r2SCAN+SOC run on Fe₄Ni₅ (space group I4/mmm, No. 139) finished: spin magnetization = 1.81 T